Computed values

Sr2PO4I (space group P21/c)
functional: an estimate of Ce³⁺'s light (r2SCAN+U ΔSCF and a learned potential's force constants, scaled to measurement)
estimated Ce³⁺ 5d→4f emission energy: 3.65 eV